Simulation summary

At the r2SCAN+U level, FeVSi2O6(110) surface (P21/c) (on: cation) shows an E_ads (CO, metal/metalloid ion site) of -1.26 eV, an E_ads (H2O, metal/metalloid ion site) of -1.21 eV and a cation-site adsorption energy of CO relative to that of H2O of -0.05 eV.